Calculated properties

* NiCu4Al2 (space group R3m), (11-20) surface, 4.0 Å film: HSE06 work function φ 4.41 eV
* GeS4Y5 (space group I4/m), (130) surface plane: PBEsol work function φ 2.83 eV
* CaIn2Pd4, (100)-oriented film, ~8 Å thick, indexed on the ordered crystal's axes, outermost In replaced by Tl: EV93 work function φ 3.52 eV
* Ca2Si3Zn (space group Fmmm), (010) surface plane, terminated by 0.5 Ca (out of 2 Ca), with ZnSi3 beneath: r2SCAN work function φ 1.97 eV
* PtGaO2 (space group R-3m), (10-11) surface, ending in Pt over O: r2SCAN work function φ 5.65 eV
* Y6SbO12 (space group R-3), (0001) surface, ending in 3 O over 3 O and 3 Y: r2SCAN work function φ 6.29 eV
* NiS4Ti2 (space group C2/m), (100) surface plane, terminated by 2 S, with Ti beneath: r2SCAN work function φ 5.68 eV
* IrLa8S3Se4 (space group R-3m), (0001) surface plane, terminated by 4 Se, with 4 La beneath: r2SCAN+rVV10 work function φ 5.72 eV